Simulation summary

zinc-blende beryllium polonide, at 300 K by r2SCAN => median MFP of heat-carrying phonons 150 nm, thermal-conductivity-weighted median phonon group velocity 1.8 km/s, median τ_ph (heat carriers) 96 ps
RbMoS2O8 in P-3, No. 147, at 300 K by r2SCAN+U => median MFP of heat-carrying phonons 5.8 nm, thermal-conductivity-weighted median phonon group velocity 2.3 km/s, median τ_ph (heat carriers) 2.6 ps
Cd3HgTe4 in P-43m, No. 215, at 300 K by r2SCAN+rVV10 => median MFP of heat-carrying phonons 14 nm, thermal-conductivity-weighted median phonon group velocity 1.5 km/s, median τ_ph (heat carriers) 9.2 ps
RuSrO4 in I41/a, No. 88, at 300 K by r2SCAN => median MFP of heat-carrying phonons 6.6 nm, thermal-conductivity-weighted median phonon group velocity 2.2 km/s, median τ_ph (heat carriers) 2.8 ps
Li6UO6 in R-3m, at 300 K by r2SCAN => median MFP of heat-carrying phonons 55 nm, thermal-conductivity-weighted median phonon group velocity 3.2 km/s, median τ_ph (heat carriers) 16 ps
monoclinic double perovskite NbYbSr2O6, at 300 K by r2SCAN => median MFP of heat-carrying phonons 22 nm, thermal-conductivity-weighted median phonon group velocity 2.8 km/s, median τ_ph (heat carriers) 7.8 ps
PuNpNa2N4 in P2/m, No. 10, at 300 K by r2SCAN => median MFP of heat-carrying phonons 22 nm, thermal-conductivity-weighted median phonon group velocity 2.9 km/s, median τ_ph (heat carriers) 6.9 ps
PtMnBaO6 in P312, No. 149, at 600 K by r2SCAN => median MFP of heat-carrying phonons 8.5 nm, thermal-conductivity-weighted median phonon group velocity 2.4 km/s, median τ_ph (heat carriers) 4.2 ps
Mg2TaN3 in Cmc21, at 300 K by r2SCAN => median MFP of heat-carrying phonons 190 nm, thermal-conductivity-weighted median phonon group velocity 3.3 km/s, median τ_ph (heat carriers) 55 ps
monoclinic lanthanum oxyorthosilicate, at 600 K by r2SCAN => median MFP of heat-carrying phonons 9.3 nm, thermal-conductivity-weighted median phonon group velocity 2.7 km/s, median τ_ph (heat carriers) 2.8 ps
UAgTlSe3 in Cmcm, No. 63, at 300 K by r2SCAN+rVV10 => median MFP of heat-carrying phonons 3.9 nm, thermal-conductivity-weighted median phonon group velocity 1.2 km/s, median τ_ph (heat carriers) 3.5 ps
Pd2In in Pnma, at 300 K by r2SCAN => median MFP of heat-carrying phonons 6.4 nm, thermal-conductivity-weighted median phonon group velocity 1.7 km/s, median τ_ph (heat carriers) 3.2 ps